According to r2SCAN, HfRhPb [Pnma] has a θ_D from the mean sound velocity of 207.8 K. At the PBEsol level, Sc3TaNb2C6 [C2/m] shows a θ_D from the mean sound velocity of 735.3 K.